Crystal	Space group	System	Theory	Remark	Result
rhombohedral GdCuO₃	R-3c	-	r²SCAN	-	formation energy -2.2 eV/atom
orthorhombic Ag₂InSbS₄	Pmn2₁	-	r²SCAN+rVV10	-	elastic constant (C44) 5.8 GPa; elastic constant (C55) 14.6 GPa; elastic constant (C66) 16.4 GPa
orthorhombic BaSrCu₃CmO₇	Pmm2	-	r²SCAN+U	Two compounds that might be among its lowest competing phases, Ba8Sr2Cu15Cm5O35 (structure by analogy, space group Pmm2, with 65 atoms in its primitive cell) and Ba5Sr2Cu5Cm8O25 (structure by analogy, space group Pbam, with 90 atoms in its primitive cell), went uncalculated, so the energy above the hull may be too low	energy above hull 37 meV/atom
Tb/GaAs (110) Schottky junction	-	-	r²SCAN	-	interface energy -3.13 J/m²
monoclinic W₃Al₈	C2/m	-	r²SCAN	-	elastic constant (C11) 341 GPa; elastic constant (C12) 94.7 GPa; elastic constant (C13) 66.0 GPa; elastic constant (C22) 286 GPa; elastic constant (C23) 119 GPa; elastic constant (C33) 290 GPa
amorphous Ca50Si50 oxide	-	-	r²SCAN+rVV10	a learned potential made the glass; this method failed its lab check; its conductivities tend to be low	Allen-Feldman thermal conductivity at 300 K 0.827 W/(m K); thermal diffusivity at 300 K 0.401 mm²/s
orthorhombic PtSnSe(010) slab	Pca2₁	top layer Se, then Pt	r²SCAN	-	outer atoms move out from slab middle (Se) -0.03 Å
orthorhombic Ag₃AsS₄	Pmn2₁	substitutional N on the S site (N_S), site 2a at 0 0.1 0.61	r²SCAN with HSE06 band edges	-	unpaired electrons (charge 0) 1; unpaired electrons (charge -1) 0.00